Compound  Space group  Method  Result  expt.
DyHf15C16  Im-3m  DFT-r2SCAN  modulus of rigidity 182 GPa; tensile modulus 435 GPa  -
As2 C2 Hf1 Nb3  P3m1  DFT-r2SCAN  modulus of rigidity 133 GPa; tensile modulus 329 GPa; Poisson's coefficient ν 0.24; mass per unit volume 8.93 g/cm^3; bulk modulus under hydrostatic loading 207 GPa; universal elastic anisotropy (A_U) 0.27  -
Fe1 Mg2 O3  P21/m  r²SCAN+U  modulus of rigidity 95 GPa; tensile modulus 241 GPa  -
C7H7CuINO  P212121  r²SCAN+rVV10  modulus of rigidity 5.8 GPa; tensile modulus 15.1 GPa; Poisson's coefficient ν 0.30; mass per unit volume 2.49 g/cm^3; bulk modulus under hydrostatic loading 12.3 GPa; universal elastic anisotropy (A_U) 1.3  -
C3 Re2 U2  C2/m  DFT-r2SCAN  modulus of rigidity 123 GPa; tensile modulus 302 GPa  -
Al3 Ba1 Pt1  I4mm  DFT-r2SCAN  modulus of rigidity 37.1 GPa; tensile modulus 95.3 GPa; Poisson's coefficient ν 0.28; mass per unit volume 6.18 g/cm^3; bulk modulus under hydrostatic loading 73.0 GPa; universal elastic anisotropy (A_U) 0.38  -
Bi2 Se5 Sr2  P-3m1  r²SCAN+rVV10  modulus of rigidity 23.2 GPa; tensile modulus 57.7 GPa; Poisson's coefficient ν 0.25; mass per unit volume 6.15 g/cm^3; bulk modulus under hydrostatic loading 36.5 GPa; universal elastic anisotropy (A_U) 1.3  -
Ni3 Ru1 Ti4  P4/mmm  DFT-r2SCAN  modulus of rigidity 50.8 GPa; tensile modulus 139 GPa; Poisson's coefficient ν 0.37; mass per unit volume 7.11 g/cm^3; bulk modulus under hydrostatic loading 182 GPa; universal elastic anisotropy (A_U) 0.98  -
HfTi2Ru  Immm  DFT-r2SCAN  modulus of rigidity 80.7 GPa; tensile modulus 205 GPa; Poisson's coefficient ν 0.27; mass per unit volume 9.17 g/cm^3; bulk modulus under hydrostatic loading 150 GPa; universal elastic anisotropy (A_U) 0.08  -
H1 O9 Sr2 V3  P21/m  r²SCAN+U  modulus of rigidity 40.8 GPa; tensile modulus 106 GPa; Poisson's coefficient ν 0.30; mass per unit volume 4.15 g/cm^3; bulk modulus under hydrostatic loading 88.9 GPa; universal elastic anisotropy (A_U) 0.51  -
Ru1 Si3 Y1  I4mm  DFT-r2SCAN  modulus of rigidity 57.9 GPa; tensile modulus 151 GPa; Poisson's coefficient ν 0.31; mass per unit volume 5.37 g/cm^3; bulk modulus under hydrostatic loading 129 GPa; universal elastic anisotropy (A_U) 0.09  -
Si1 Ti3  Pmmn  DFT-r2SCAN  modulus of rigidity 78.5 GPa; tensile modulus 199 GPa; Poisson's coefficient ν 0.27; mass per unit volume 4.62 g/cm^3; bulk modulus under hydrostatic loading 143 GPa; universal elastic anisotropy (A_U) 0.29  -
Al6 As2 Co5 Fe1  Cm  DFT-r2SCAN  modulus of rigidity 42 GPa; tensile modulus 112 GPa  -
Cu1 Pd4  I4/mmm  DFT-r2SCAN  modulus of rigidity 51 GPa  -
In2 Mg2 Sr1  I4/mmm  DFT-r2SCAN  modulus of rigidity 16.2 GPa; tensile modulus 42.6 GPa; Poisson's coefficient ν 0.32; mass per unit volume 4.32 g/cm^3; bulk modulus under hydrostatic loading 38.3 GPa; universal elastic anisotropy (A_U) 2.1  -
cubic ruthenium diselenide  -  DFT-r2SCAN  modulus of rigidity 103 GPa; tensile modulus 252 GPa; Poisson's coefficient ν 0.22; mass per unit volume 8.08 g/cm^3; bulk modulus under hydrostatic loading 149 GPa; universal elastic anisotropy (A_U) 0.30  density 8.25 g/cm³ (pyrite)
Nb5Se4  I4/m  r²SCAN+rVV10  modulus of rigidity 56 GPa; tensile modulus 146 GPa  -
Cu1 Pd1 Sb1 Se3  P212121  DFT-r2SCAN  modulus of rigidity 18.3 GPa; tensile modulus 47.8 GPa; Poisson's coefficient ν 0.30; mass per unit volume 6.38 g/cm^3; bulk modulus under hydrostatic loading 38.5 GPa; universal elastic anisotropy (A_U) 0.75  -
Ba2 P1 Pt6 Si1  R-3m  DFT-r2SCAN  modulus of rigidity 37.3 GPa; tensile modulus 102 GPa; Poisson's coefficient ν 0.37; mass per unit volume 12.2 g/cm^3; bulk modulus under hydrostatic loading 131 GPa; universal elastic anisotropy (A_U) 0.31  -
Al2 Fe1 Pa1  Cmcm  DFT-r2SCAN  modulus of rigidity 61 GPa; tensile modulus 154 GPa  -
Ag1 Ba1 Ga6  P4/mmm  DFT-r2SCAN  modulus of rigidity 30.0 GPa; tensile modulus 76.9 GPa; Poisson's coefficient ν 0.28; mass per unit volume 6.54 g/cm^3; bulk modulus under hydrostatic loading 59.1 GPa; universal elastic anisotropy (A_U) 0.19  -
Ca2 Nb1 Pt3 Si4  P-4m2  DFT-r2SCAN  modulus of rigidity 44.1 GPa; tensile modulus 119 GPa; Poisson's coefficient ν 0.35; mass per unit volume 8.05 g/cm^3; bulk modulus under hydrostatic loading 132 GPa; universal elastic anisotropy (A_U) 0.12  -
Ca1 In2 Y2  P4/mbm  DFT-r2SCAN  modulus of rigidity 28.9 GPa; tensile modulus 73.0 GPa; Poisson's coefficient ν 0.27; mass per unit volume 5.05 g/cm^3; bulk modulus under hydrostatic loading 51.6 GPa; universal elastic anisotropy (A_U) 2.2  -
Hf3 Mo1  Immm  DFT-r2SCAN  modulus of rigidity 61.2 GPa; tensile modulus 158 GPa; Poisson's coefficient ν 0.29; mass per unit volume 12.9 g/cm^3; bulk modulus under hydrostatic loading 127 GPa; universal elastic anisotropy (A_U) 0.04  -